DFT results

* BeZn4Se3Te2 (space group Imm2): r2SCAN+D4 (remark: doubtful: it includes the strain energy of another functional's geometry) ΔHf -0.69 eV/atom
* orthorhombic HfTiO4 (hafnium titanate) (space group P21212, #18), temp. 300 K: r2SCAN meta-GGA lattice thermal conductivity along the a axis within a single 100 nm grain 3.6 W/(m·K), phonon thermal conductivity in the b direction inside one 100 nm grain 4.7 W/(m·K), grain-interior phonon thermal conductivity parallel to c at 100 nm grain size 2.3 W/(m·K)